Sr3IrC3P2N (Pm) by SevenNet-l3i5 (machine-learned potential) → unit cell volume 455.4 Å³, number of formula units Z 2
HfO2 (P42/nmc) by LDA → cell volume 63.87 Å³, number of atoms in the cell 6
CaSc2Ga6 (Immm, #71) by r²SCAN → cell volume V 365.0 Å³, number of atoms in the cell 18
CsPaO3 (Pm-3m, #221) by r²SCAN → cell volume V 87.05 Å³, number of atoms in the cell 5
Cr9C7N2 (P-6m2, #187) by r²SCAN → unit-cell volume (Z = 1) 145.8 Å³, volume per atom 8.100 Å³
ordered Sn0.125Si0.875 (P-43m, #215) by PBE → volume of the unit cell 176.9 Å³, number of atoms in the cell 8, volume per atom 22.11 Å³
GaBAsSb (R3m, #160) by PBEsol → volume of the unit cell (hexagonal axes) 244.3 Å³, number of atoms in the cell 12
Y2Pd2Al3 (C2/m, #12) by r²SCAN → unit cell volume (Z = 2) 271.9 Å³